Computed values

We ran r²SCAN+U on trigonal CaCoF6Mg (P-31c, No. 163) and found that its mean on site force constant (Ca) is 143 N/m, its mean on site force constant (Mg) is 204 N/m, its mean on site force constant (Co) is 223 N/m and its mean on site force constant (F) is 109 N/m.
We ran r²SCAN on tetragonal AgCu7 (P4/mmm, No. 123) and found that its mean on site force constant (Cu) is 107 N/m and its mean on site force constant (Ag) is 152 N/m.
When Cu6GeWS8 (P63mc) is calculated with r²SCAN, the mean on site force constant (Cu) is 79 N/m, the mean on site force constant (Ge) is 225 N/m, the mean on site force constant (W) is 478 N/m and the mean on site force constant (S) is 167 N/m.
We ran r²SCAN on hexagonal BaMg2 (P63/mmc, No. 194) and found that its mean on site force constant (Ba) is 36 N/m and its mean on site force constant (Mg) is 34 N/m.
When rhombohedral Au3Bi2FrK2 (R-3m, No. 166) is calculated with r²SCAN+rVV10, the mean on site force constant (Fr) is 26 N/m, the mean on site force constant (K) is 25 N/m, the mean on site force constant (Au) is 63 N/m and the mean on site force constant (Bi) is 107 N/m.
When rhombohedral CaSb2Te4 (R-3m, No. 166) is calculated with r²SCAN+rVV10, the mean on site force constant (Ca) is 67 N/m, the mean on site force constant (Sb) is 71 N/m and the mean on site force constant (Te) is 68 N/m.
We ran r²SCAN+rVV10 on trigonal P2Pd3S8 (P-3m1, No. 164) and found that its mean on site force constant (Pd) is 210 N/m, its mean on site force constant (P) is 376 N/m and its mean on site force constant (S) is 175 N/m.
When orthorhombic Ca3PSb (Pmmn, No. 59) is calculated with r²SCAN+rVV10, the mean on site force constant (Ca) is 72 N/m, the mean on site force constant (Sb) is 79 N/m and the mean on site force constant (P) is 96 N/m.
When tetragonal Ga2GeMgN4 (I-42m, No. 121) is calculated with r²SCAN, the mean on site force constant (Mg) is 202 N/m, the mean on site force constant (Ga) is 289 N/m, the mean on site force constant (Ge) is 450 N/m and the mean on site force constant (N) is 306 N/m.
We ran r²SCAN on Sr6(BP4O16)(PO4) (I-4c2) and found that its mean on site force constant (Sr) is 110 N/m, its mean on site force constant (B) is 538 N/m, its mean on site force constant (P) is 1029 N/m and its mean on site force constant (O) is 348 N/m.
When Sc2V4O9 (P2/c) is calculated with r²SCAN+U, the mean on site force constant (Sc) is 250 N/m, the mean on site force constant (V) is 284 N/m and the mean on site force constant (O) is 198 N/m.
When orthorhombic F7Sc2Tl (Cmmm, No. 65) is calculated with r²SCAN, the mean on site force constant (Tl) is 35 N/m, the mean on site force constant (Sc) is 286 N/m and the mean on site force constant (F) is 110 N/m.
When trigonal Br6Ca2Ge (P-31m, No. 162) is calculated with r²SCAN+rVV10, the mean on site force constant (Ca) is 85 N/m, the mean on site force constant (Ge) is 62 N/m and the mean on site force constant (Br) is 52 N/m.
We ran r²SCAN on CaAgScF6 (P42nm) and found that its mean on site force constant (Ag) is 61 N/m, its mean on site force constant (Ca) is 149 N/m, its mean on site force constant (Sc) is 309 N/m and its mean on site force constant (F) is 95 N/m.
When monoclinic Ba3Ir2O9Sr (C2/c, No. 15) is calculated with r²SCAN, the mean on site force constant (Ba) is 61 N/m, the mean on site force constant (Sr) is 180 N/m, the mean on site force constant (Ir) is 726 N/m and the mean on site force constant (O) is 163 N/m.
We ran r²SCAN on ErBO3 (C2/c) and found that its mean on site force constant (Er) is 242 N/m, its mean on site force constant (B) is 493 N/m and its mean on site force constant (O) is 319 N/m.
We ran r²SCAN+rVV10 on hexagonal BrGdHN (P63mc, No. 186) and found that its mean on site force constant (Gd) is 189 N/m, its mean on site force constant (N) is 342 N/m, its mean on site force constant (H) is 229 N/m and its mean on site force constant (Br) is 61 N/m.
When half-Heusler PtSnTi (F-43m, No. 216) is calculated with r²SCAN, the mean on site force constant (Ti) is 154 N/m, the mean on site force constant (Pt) is 203 N/m and the mean on site force constant (Sn) is 184 N/m.
We ran r²SCAN on CaHfSi2O7 (C2) and found that its mean on site force constant (Ca) is 145 N/m, its mean on site force constant (Hf) is 408 N/m, its mean on site force constant (Si) is 726 N/m and its mean on site force constant (O) is 315 N/m.
We ran r²SCAN on rhombohedral AsF6Tl (R-3, No. 148) and found that its mean on site force constant (Tl) is 25 N/m, its mean on site force constant (As) is 819 N/m and its mean on site force constant (F) is 180 N/m.
When olivine-type LiO4ScSi is calculated with r²SCAN, the mean on site force constant (Li) is 44 N/m, the mean on site force constant (Sc) is 268 N/m, the mean on site force constant (Si) is 738 N/m and the mean on site force constant (O) is 288 N/m.
When tetragonal AgCa2F8La (I4/mmm, No. 139) is calculated with r²SCAN, the mean on site force constant (Ag) is 62 N/m, the mean on site force constant (Ca) is 121 N/m, the mean on site force constant (La) is 231 N/m and the mean on site force constant (F) is 80 N/m.
When Ca2MnN3 (P-1) is calculated with r²SCAN, the mean on site force constant (Ca) is 108 N/m, the mean on site force constant (Mn) is 548 N/m and the mean on site force constant (N) is 220 N/m.
We ran r²SCAN+rVV10 on monoclinic Ba2PSbZn (P21/m, No. 11) and found that its mean on site force constant (Ba) is 61 N/m, its mean on site force constant (Zn) is 90 N/m, its mean on site force constant (Sb) is 70 N/m and its mean on site force constant (P) is 108 N/m.
When wurtz-kesterite Ag2FeS4Si is calculated with r²SCAN, the mean on site force constant (Ag) is 45 N/m, the mean on site force constant (Fe) is 121 N/m, the mean on site force constant (Si) is 280 N/m and the mean on site force constant (S) is 153 N/m.
We ran r²SCAN on monoclinic ordered LaGa0.5Al0.5O3 (C2/m, No. 12) and found that its mean on site force constant (La) is 189 N/m, its mean on site force constant (Ga) is 294 N/m, its mean on site force constant (Al) is 304 N/m and its mean on site force constant (O) is 190 N/m.
We ran r²SCAN+rVV10 on cubic Cr4GeTe8 (F-43m, No. 216) and found that its mean on site force constant (Cr) is 129 N/m, its mean on site force constant (Ge) is 120 N/m and its mean on site force constant (Te) is 99 N/m.
We ran r²SCAN on NASICON-type BaO24P6Ti4 and found that its mean on site force constant (Ba) is 104 N/m, its mean on site force constant (Ti) is 386 N/m, its mean on site force constant (P) is 975 N/m and its mean on site force constant (O) is 347 N/m.
We ran r²SCAN+U on Sr2MnAsO6 (I4/m) and found that its mean on site force constant (Sr) is 124 N/m, its mean on site force constant (Mn) is 285 N/m, its mean on site force constant (As) is 463 N/m and its mean on site force constant (O) is 183 N/m.
We ran r²SCAN on monoclinic AlO12Ru2Sr6 (C2/m, No. 12) and found that its mean on site force constant (Sr) is 114 N/m, its mean on site force constant (Al) is 240 N/m, its mean on site force constant (Ru) is 529 N/m and its mean on site force constant (O) is 162 N/m.
We ran r²SCAN+rVV10 on monoclinic CrPS3Se (C2/m, No. 12) and found that its mean on site force constant (Cr) is 191 N/m, its mean on site force constant (P) is 341 N/m, its mean on site force constant (Se) is 137 N/m and its mean on site force constant (S) is 166 N/m.
We ran r²SCAN on SrAl2(P2O7)2 (P-1) and found that its mean on site force constant (Sr) is 95 N/m, its mean on site force constant (Al) is 316 N/m, its mean on site force constant (P) is 1062 N/m and its mean on site force constant (O) is 396 N/m.